{"compound": "yttrium mononitride", "space_group": "#194", "system": "calculated at 600 K", "method": "r2SCAN meta-GGA", "50% quantile of the κL-weighted phonon frequency distribution [cm-1]": 93, "90% quantile of the κL-weighted phonon frequency distribution [cm-1]": 194}
{"compound": "Ge2HfO8Zr", "space_group": "#119", "system": "calculated at 600 K", "method": "r2SCAN meta-GGA", "50% quantile of the κL-weighted phonon frequency distribution [cm-1]": 81, "90% quantile of the κL-weighted phonon frequency distribution [cm-1]": 276}
{"compound": "CrGa2O8Sb", "space_group": "#65", "system": "calculated at 600 K", "method": "r2SCAN+U", "50% quantile of the κL-weighted phonon frequency distribution [cm-1]": 101, "90% quantile of the κL-weighted phonon frequency distribution [cm-1]": 264}
{"compound": "yttrium hypocarbide electride", "space_group": "#166", "system": "calculated at 600 K", "method": "r2SCAN+rVV10", "50% quantile of the κL-weighted phonon frequency distribution [cm-1]": 76, "90% quantile of the κL-weighted phonon frequency distribution [cm-1]": 147}
{"compound": "Ca10(PO4)6Se", "space_group": "P-3", "system": "at 300 K", "method": "r2SCAN meta-GGA", "50% quantile of the κL-weighted phonon frequency distribution [cm-1]": 69, "90% quantile of the κL-weighted phonon frequency distribution [cm-1]": 235}
{"compound": "Gd4B4O11F2", "space_group": "C2/c", "system": "at 600 K", "method": "r2SCAN meta-GGA", "50% quantile of the κL-weighted phonon frequency distribution [cm-1]": 57, "90% quantile of the κL-weighted phonon frequency distribution [cm-1]": 471}
{"compound": "ZnCrO4", "space_group": "Cmcm", "system": "at 600 K", "method": "r2SCAN meta-GGA", "50% quantile of the κL-weighted phonon frequency distribution [cm-1]": 72, "90% quantile of the κL-weighted phonon frequency distribution [cm-1]": 228}
{"compound": "zinc orthosilicate-II", "system": "calculated at 300 K", "method": "r2SCAN meta-GGA", "50% quantile of the κL-weighted phonon frequency distribution [cm-1]": 60, "90% quantile of the κL-weighted phonon frequency distribution [cm-1]": 143}
{"compound": "La3BO3N2", "space_group": "Pnma", "system": "at 600 K", "method": "r2SCAN meta-GGA", "50% quantile of the κL-weighted phonon frequency distribution [cm-1]": 60, "90% quantile of the κL-weighted phonon frequency distribution [cm-1]": 326}
{"compound": "BiCuP2Se6", "space_group": "#148", "system": "calculated at 300 K", "method": "r2SCAN+rVV10", "50% quantile of the κL-weighted phonon frequency distribution [cm-1]": 31, "90% quantile of the κL-weighted phonon frequency distribution [cm-1]": 56}